DFT results

[r2SCAN] Ge1 O2 Th2 (P3̄m1, #164): crystal density = 9.46 g/cm^3, ΔE vs. competing phases = 142 meV atom⁻¹, cohesive energy (E_coh) = 7.03 eV/atom
[LDA (VWN)] half-Heusler lithium zinc phosphide, P = 4 GPa: conduction-band effective mass = 0.31 m_e
[r2SCAN] Re1 S1 Te1 (F4̄3m, #216): calculated band gap = 0.25 eV
[r2SCAN] La3InC (Pm-3m): cell volume per atom = 29.0 Å³/atom
[r2SCAN+U+rVV10] dirubidium manganese tetrachloride (I4/mmm, #139): crystal density = 3.03 g/cm^3; vs experiment: density 2.97 g/cm³ (K2NiF4 type, immersion)
[r2SCAN] RhZnGa2 (P42/mnm): crystal density = 7.42 g/cm^3, ΔE vs. competing phases = 4 meV atom⁻¹, cohesive energy (E_coh) = 3.57 eV/atom, density of states at the Fermi level = 0.20 per eV per atom
[r2SCAN+U] GaMoO3 (R-3): ΔE_f = -2.03 eV/atom
[PBEsol+DMFT at 600 K with a fixed double counting] Co3 Ge2 Mn2 Ni1 (Pn3̄m, #224), double counting: fixed, kelvin: 600: relative DMFT spectral weight of the magnetic ions at the poorer gap edge (taken as 0 for no gap or a gap set by a wide band) = 0.0 %
[PBEsol] Rb1 S2 Sc1 (R3̄m, #166): bulk modulus = 52 GPa
[HSE06@PBE] Sn3SiS8 (C2/m): calculated band gap = 1.91 eV
[PET-OMat-S+D3(BJ) (machine-learned potential)] trigonal tellurium, under biaxial strain of +3% in the (0001) plane, other dimensions fixed: lowest zone-centre optic mode frequency (negative when imaginary) = 80.98 cm⁻¹
[r2SCANh] Al1 Na1 S2 (I4̄m2, #119): magnetization M = 0.00 μ_B/atom